Simulation summary

formula & symmetry & method & unit cell volume [Å³] & number of atoms in the cell \\
\hline
cubic Al$_{18}$Mg$_3$Ta$_2$ & #227 & r2SCAN meta-GGA & 3191 & 184 \\